DFT results

compound & symmetry & functional & result \\
\hline
Cd1 Mg1 Se1 Te1 & I2$_{1}$2$_{1}$2$_{1}$, No. 24 & r2SCAN+rVV10 & energy above hull 83 meV/atom; cohesive energy 3.00 eV/atom; density 4.68 g/cm³; formation energy with spin-orbit coupling -0.907 eV/atom \\
Ag1 Eu1 O12 P4 & P2$_{1}$/c, No. 14 & DFT (r2SCAN) & energy above hull 0.0 meV/atom; cohesive energy 5.28 eV/atom; density 4.07 g/cm³ \\
Bi2 Ca1 O8 Sn1 & Cmmm, No. 65 & DFT (r2SCAN) & energy above hull 71 meV/atom; cohesive energy 4.25 eV/atom; density 7.19 g/cm³; formation energy with spin-orbit coupling -1.453 eV/atom \\
C10H7N3O & P-1 & r2SCAN+rVV10 & energy above hull 252 meV/atom; cohesive energy 5.31 eV/atom; density 1.52 g/cm³ \\